First-principles data

Sr16V12O39 in P1 / r2SCAN+U / unit-cell volume 836.2 Å³ / number of formula units Z 1 / volume per atom 12.48 Å³
beta-brass (CuZn) in Pm-3m / RPBE / volume of the conventional unit cell (2 atoms) 27.02 Å³
δ′-Ti₂N / PET-MAD-S 1.6 (machine-learned potential) / unit cell volume (12 atoms) 150.8 Å³
Cd4ZnSTe4 in R3m / PBEsol+D3 / volume of the conventional unit cell (hexagonal axes, 30 atoms) 917.5 Å³
scheelite YPO₄ / DFT-r2SCAN / unit-cell volume 259.9 Å³ / number of atoms in the cell 24
Ca₂Zn₃Ga₅ in #72 / DFT-r2SCAN / volume of the unit cell (Z = 4) 754.4 Å³ / volume per atom 18.86 Å³
Sc₅Ti₅Sn₆ in #38 / DFT-r2SCAN / unit cell volume (32 atoms) 674.9 Å³ / volume per atom 21.09 Å³
CdCl2-type NiCl₂ / PBE+D3(BJ) / volume of the unit cell (hexagonal axes) 175.9 Å³ / number of formula units Z 3
TaGe₂ in #180 / DFT-PBEsol / unit cell volume 142.3 Å³ / number of formula units Z 3 / volume per atom 15.81 Å³
SrHf(BO3)2 in R-3 / DFT-r2SCAN / volume of the unit cell (hexagonal axes) 364.2 Å³ / number of formula units Z 3
CrSnF₆ in #139 / r2SCAN+U / cell volume V 267.5 Å³ / number of atoms in the cell 16 / volume per atom 16.72 Å³
InV3O9 in C2/c / r2SCAN+U / unit-cell volume 870.5 Å³ / number of formula units Z 4
AlGaSe3 in Pmm2 / DFT-r2SCAN / cell volume V (Z = 2) 253.5 Å³ / volume per atom 25.35 Å³
Zr3TiIn2C2 in P3m1 / DFT-HSE06 / volume of the conventional unit cell 139.2 Å³ / number of formula units Z 1
WMnZn in Ama2 / DFT-r2SCAN / volume of the conventional unit cell 310.8 Å³ / number of atoms in the cell 24 / volume per atom 12.95 Å³
La₂NiP in #63 / DFT (LDA) / volume of the unit cell (16 atoms) 390.7 Å³
Mg₃Zn₈SnTe₁₂ in #1 / HSEsol / conventional cell volume 724.1 Å³ / number of atoms in the cell 24
Nb₂VMo₃ in #123 / DFT-r2SCAN / cell volume V 95.46 Å³ / number of atoms in the cell 6 / volume per atom 15.91 Å³
MnFeSnSe₃ in #129 / r2SCAN+rVV10 / unit cell volume (Z = 2) 289.2 Å³ / volume per atom 24.10 Å³
Ba2SrMnO6 in Fm-3m / SevenNet-l3i5 (machine-learned potential) / cell volume 639.9 Å³ / number of atoms in the cell 40
Sb₂POCl in #129 / SevenNet-0 (machine-learned potential) / unit-cell volume 222.2 Å³ / number of atoms in the cell 10 / volume per atom 22.22 Å³
Zr₆Cr₃Ir₂Pt in #65 / DFT-r2SCAN / volume of the conventional unit cell 425.0 Å³ / number of atoms in the cell 24 / volume per atom 17.71 Å³
AgIn₂Sn₂ in #107 / DFT-PBEsol / conventional cell volume (10 atoms) 238.6 Å³ / volume per atom 23.86 Å³
Ti₆ON₂ in #162 / DFT-r2SCAN / conventional cell volume (Z = 1) 110.3 Å³
NaMnGe2O6 in C2/c / r2SCAN+U+rVV10 / unit cell volume (40 atoms) 457.2 Å³ / volume per atom 11.43 Å³
Pb₂ZrHfO₆ in #123 / DFT-PBE / volume of the conventional unit cell 144.0 Å³ / number of formula units Z 1 / volume per atom 14.40 Å³
SrIn₅ in #191 / DFT-r2SCAN / unit-cell volume 166.6 Å³ / number of formula units Z 1
Zn₄Ta₂O₉ in #165 / DFT-r2SCAN / volume of the conventional unit cell 329.7 Å³ / number of formula units Z 2
CsSbP2 in Fd-3m / DFT-PBE / unit cell volume 1521 Å³ / number of formula units Z 8
LiBaN₂ in #38 / DFT-r2SCAN / unit cell volume (Z = 2) 128.7 Å³
CsBi in #91 / DFT-PBE / unit cell volume 573.6 Å³ / number of atoms in the cell 8
pyrochlore Lu2Zr2O7 in Fd-3m / MACE-MPA-0 (machine-learned potential) / volume of the unit cell (Z = 8) 1143 Å³